When PdSiS3 (space group Pmma) is calculated with a calculation of effective masses (r2SCAN on HSE06+D3's structure, without spin-orbit coupling), the magnitude of the exchange splitting of the valence band edge is 0.00 eV. When SnGeI4 (space group P21) is calculated with a calculation of effective masses (r2SCAN on HSE06+D3's structure, without spin-orbit coupling), the magnitude of the exchange splitting of the valence band edge is 0.00 eV. We ran a calculation of effective masses (r2SCAN on HSE06's structure, without spin-orbit coupling) on Ba2Si (space group No. 62) and found that its magnitude of the exchange splitting of the valence band edge is 0.00 eV and its larger of mean me* and mean mh* at the r²SCAN level is 0.47 m₀. We ran a calculation of effective masses (r2SCAN on HSE06+D3's structure, without spin-orbit coupling) on I-Cu2WS4 (space group I-42m) and found that its magnitude of the exchange splitting of the valence band edge is 0.00 eV. When monoclinic Na2CO3 is calculated with a calculation of effective masses (r2SCAN on HSE06's structure, without spin-orbit coupling), the magnitude of the exchange splitting of the valence band edge is 0.00 eV.